DFT results

Y3RhAl3Sn2 (P-62m) | hybrid DFT (HSE06) | lowest optical phonon at the zone centre (negative if imaginary): 112.4 cm⁻¹
Zr2Pd2AlBi (I-42d), electrons | HSE06 + spin-orbit coupling | Seebeck coefficient at 300 K (doping 1e+18 per cm³): -472 μV/K | Seebeck coefficient at 300 K (doping 1e+19 per cm³): -283 μV/K | Seebeck coefficient at 300 K (doping 1e+20 per cm³): -146 μV/K | Seebeck coefficient at 300 K (doping 1e+21 per cm³): -39 μV/K
a-Al2O3–SiO2–ZrO2 (44.9 mol% Al2O3, 40.6 mol% SiO2, 14.5 mol% ZrO2) | r2SCAN+rVV10 (remark: a learned potential made the glass; this method failed its lab check; its conductivities tend to be low) | Allen-Feldman thermal conductivity (100 K): 0.472 W/(m K) | Allen-Feldman thermal conductivity (150 K): 0.711 W/(m K) | Allen-Feldman thermal conductivity (200 K): 0.890 W/(m K) | Allen-Feldman thermal conductivity (250 K): 1.02 W/(m K) | Allen-Feldman thermal conductivity (400 K): 1.24 W/(m K) | Allen-Feldman thermal conductivity (500 K): 1.32 W/(m K)
Hf4GaC2 (Cmcm) | DFT (r2SCAN) | bulk modulus: 175 GPa
InSbF6 (C2/m) | DFT (r2SCAN) | volume: 17.9 Å³/atom
C10H10N2O3 (P21) | r2SCAN+rVV10 | electron mass (at 6° from the normal to the ab plane): 3.3 m_e | electron mass (at 6° from a): 5.5 m_e | electron mass (along b): 10 m_e
YIn5I8 (C2) | r2SCAN+rVV10 | volume: 39.1 Å³/atom
AgSe (I4/m), +2.4% uniaxial strain along [001] | DFT (r2SCAN) | density of states within about 0.2 eV of the Fermi level: 0.349 states/eV per atom | energy relative to the unstrained cell: 4.943 meV/atom | uniaxial stress, positive in tension: 2.649 GPa
ZrFeNiAl (F-43m) | DFT (r2SCAN) | states at the Fermi level per eV per atom of its element (Zr 4d): 0.42 | states at the Fermi level per eV per atom of its element (Fe 3d): 0.83 | states at the Fermi level per eV per atom of its element (Ni 3d): 0.44 | states at the Fermi level per eV per atom of its element (Al 3p): 0.27
Cs2Pb2TeS2 (C2/m) | hybrid DFT (HSE06) | calculated band gap: 1.54 eV
In5Sn2 (C2/m) | DFT (r2SCAN) | volume: 26.7 Å³/atom
Nb3Ru6Mn2Fe (Immm) | PET-OMat-S (machine-learned potential) | bulk modulus: 221 GPa
Ni6CoSb (P-6m2) | DFT (PBEsol) | lowest optical phonon at the zone centre (negative if imaginary): 116.9 cm⁻¹
NiPS3 (C2/m), T = 300 K | r2SCAN+rVV10 | lattice thermal conductivity (a): 14 W/(m K) | lattice thermal conductivity (b): 12 W/(m K) | lattice thermal conductivity (c): 3.2 W/(m K)
Ag2PbCuF8 (P-1) | DFT (r2SCAN) | distance to the next valence band of its spin: 0.31 eV
CaGaN (P4/nmm), holes | r2SCAN + spin-orbit coupling (remark: The undoped crystal's own electrons and holes change the coefficient by 10 μV/K or more up to 10²¹ per cm³ at 300 K, up to 10²¹ at 600 K and up to 10²¹ at 900 K, and the second set's often at heavier doping and lower temperature too. Those values, of which some even have their sign reversed, hang on the overlap, and on giving electrons and holes the same relaxation time. r2SCAN can close a real gap. HSE06 gives these bands no gap) | Seebeck coefficient at 600 K (doping 1e+18 per cm³): -11 μV/K | Seebeck coefficient at 600 K (doping 1e+19 per cm³): -11 μV/K | Seebeck coefficient at 600 K (doping 1e+20 per cm³): -11 μV/K | Seebeck coefficient at 600 K (doping 1e+21 per cm³): -12 μV/K
Ba3MoO6 (C2/m), O vacancy, site 4i at 0.3 0 0.2, in the growth that favours it most | r2SCAN with HSE06 band edges (remark: further charges may be stable; The perfect crystal gains by a distortion that a defect or a carrier set off in another calculation, so it is probably unstable at 0 K, and these numbers are for the undistorted form) | formation energy with Fermi level at valence band top (charge +2): -5.33 eV | formation energy with Fermi level at valence band top (charge +1): -2.24 eV
ScCoZn11 (C2/m) | DFT (r2SCAN) | electrons per atom (filled shells, Sc 3d): 2.3 | band centre from the Fermi level (filled shells, Sc 3d): -1.64 eV | electrons per atom (filled shells, Co 3d): 8.1 | band centre from the Fermi level (filled shells, Co 3d): -1.71 eV | electrons per atom (filled shells, Zn 3d): 10 | band centre from the Fermi level (filled shells, Zn 3d): -7.73 eV
BiCoGeO5 (Pbam) | r2SCAN+U+rVV10 | density: 7.88 g/cm³ | energy above competing phases: 16 meV/atom
EuNiIn2 (Cmcm) | DFT (r2SCAN) | bulk modulus: 60 GPa
Ba3Pt4Sb4 (Immm) | r2SCAN+rVV10 | interband ε2 (3 eV): 8.2 | interband ε2 (5 eV): 6.9
BaPdS2 (Cmcm) | B3PW91 | calculated widest gap near the Fermi level: 1.679 eV | calculated gap between filled and empty levels: 1.679 eV
LaNd2SnO (P4/mmm), -1% biaxial strain in the (001) plane | hybrid DFT (HSE06) | spin polarisation near the Fermi level: 34.94 % | largest spin moment on one atom: 3.119 μB | mean in-plane stress, positive in tension: -0.976 GPa
Cs3ClI2 (P-3m1) | r2SCAN+D4 | energy of formation: -2.04 eV/atom
amorphous Ti44La22Si20Hf14 oxide | r2SCAN+rVV10 (remark: a learned potential made the glass) | density: 4.98 g/cm³
NaAl(PO4)F (C2/c) | DFT (r2SCAN) | electron mass (along b): 0.48 m_e | electron mass (along c): 0.48 m_e | electron mass (normal to the bc plane): 0.51 m_e
ScB3O6(11-1) surface (C2) | DFT (r2SCAN) | surface energy: 0.75 J/m2
Zr6Ru7Al16 (Fm-3m), Mössbauer hyperfine parameters of 99Ru | DFT (r2SCAN) | mean isomer shift against Ru metal: -0.16 mm/s
rock-salt HoAs | DFT (r2SCAN) | absorption of a small sphere in water (400 to 700 nm): 12 μm²/μm³ | absorption of a small sphere in water (700 to 1350 nm): 4.1 μm²/μm³
HfMo2O5 (C2/c) | r2SCAN+rVV10 | density: 8.31 g/cm³ | energy above competing phases: 55 meV/atom | cohesive energy: 6.72 eV/atom | states at Fermi level: 0.05 per eV per atom
Y3Co13B2 (P6/mmm) | DFT (r2SCAN) | energy of formation: -0.16 eV/atom
ferroelectric orthorhombic HfO2, substitutional Si impurity at the Hf site neighboring a substitutional Ta impurity at the Hf site | hybrid DFT (HSE06) (remark: some electrons of Si_Hf–Ta_Hf(-6) may be the host's own; Si_Hf–Ta_Hf(-6) may not be converged; the host may rearrange around Si_Hf–Ta_Hf(-6)) | net spin moment (charge -6): 1 μB